{"formula": "Sb2As", "sg": "P-3m1, no. 164", "xc": "DFT-r2SCAN", "magnetic moment [μB/formula unit]": 0.00}
{"formula": "Ag2SrSiS4", "sg": "I-42m, no. 121", "xc": "r2SCAN+rVV10", "magnetic moment [μB/formula unit]": 0.00}
{"formula": "Ni3GaN", "sg": "Pm-3m", "xc": "DFT-r2SCAN", "magnetic moment [μB/formula unit]": 0.00}
{"formula": "MnPt", "sg": "P4/mmm", "xc": "DFT-r2SCAN", "remark": "in its own antiferromagnetic order", "magnetic moment [μB/formula unit]": 0.00}
{"formula": "CrVCo4Al2", "sg": "R-3m", "xc": "DFT-r2SCAN", "remark": "another spin order may be lower", "magnetic moment [μB/formula unit]": 5.00}
{"formula": "Ag3CeBr8", "sg": "R-3m, no. 166", "xc": "r2SCAN+rVV10", "magnetic moment [μB/formula unit]": 1.00}
{"formula": "2H-barium nickelate", "sg": "P63/mmc, no. 194", "xc": "r2SCAN+rVV10", "magnetic moment [μB/formula unit]": 0.00}
{"formula": "Al2Au2La", "sg": "P4/nmm, no. 129", "xc": "DFT-r2SCAN", "magnetic moment [μB/formula unit]": 0.00}
{"formula": "Mg4Si7O18", "sg": "Cccm, no. 66", "xc": "DFT-r2SCAN", "magnetic moment [μB/formula unit]": 0.00}
{"formula": "Ca2FeCdSn2", "sg": "P4/nmm", "xc": "DFT-r2SCAN", "magnetic moment [μB/formula unit]": 0.00}
{"formula": "TbHSe", "sg": "P-6m2", "xc": "DFT-r2SCAN", "remark": "4f moments left out", "magnetic moment [μB/formula unit]": 0.00}
{"formula": "ScInGa2N4", "sg": "Pc", "xc": "DFT-r2SCAN", "magnetic moment [μB/formula unit]": 0.00}
{"formula": "CdMg2Te3", "sg": "Cc, no. 9", "xc": "DFT-r2SCAN", "magnetic moment [μB/formula unit]": 0.00}
{"formula": "PtCo4Mn", "sg": "P2/m, no. 10", "xc": "DFT-r2SCAN", "remark": "another spin order may be lower", "magnetic moment [μB/formula unit]": 11.52}
{"formula": "HgBiSbS4", "sg": "C2/m, no. 12", "xc": "r2SCAN+D4", "magnetic moment [μB/formula unit]": 0.00}
{"formula": "V3NbO8", "sg": "C2/m, no. 12", "xc": "DFT-PBEsol", "remark": "another spin order may be lower", "magnetic moment [μB/formula unit]": 3.99}